Computed values

Task: estimate the r²SCAN result for intermetallic MgZr₄In [Cmmm].
Answer: incompressibility 81 GPa

Q: What does MACE-MPA-0 (machine-learned potential) give for Nb₂Co₂SiGe [Pmc2₁] ((4,4) superlattice)?
A: The incompressibility is 229 GPa.

Task: estimate the r2SCAN+rVV10 result for MnTa₂S₆ (manganese tantalum sulfide) [C2/m].
Answer: incompressibility 46 GPa

Task: estimate the r²SCAN result for intermetallic DyNiGa [Pnma].
Answer: incompressibility 100 GPa

Task: estimate the r²SCAN result for Ca₃C₃Se [P1].
Answer: incompressibility 57 GPa

Task: estimate the HSE result for Hf2TiN2 [R-3m].
Answer: incompressibility 221 GPa

Task: estimate the r²SCAN result for LaMnPN [P4/nmm].
Answer: incompressibility 160 GPa

Task: estimate the PET-OMAD-S (machine-learned potential) result for ZrTa₂AlC₂ (zirconium tantalum aluminum carbide) [P6₃/mmc].
Answer: incompressibility 184 GPa

Q: What does r²SCAN give for Ba3MgRu2O9 [P-3m1]?
A: The incompressibility is 144 GPa.

Task: estimate the r2SCAN+rVV10 result for sulvanite-type Cu₃VTe₄.
Answer: incompressibility 37 GPa

Task: estimate the r2SCAN+U result for Ga₂Mo₄O₉ (gallium molybdenum oxide) [P3̄c1].
Answer: incompressibility 210 GPa

Task: estimate the SevenNet-0 (machine-learned potential) result for Rb₂ScSbSe₄ [P2/m].
Answer: incompressibility 31 GPa